Crystal, Functional, Bulk modulus [GPa]
pyrochlore Bi2Zr2O7, DFT (r2SCAN), 166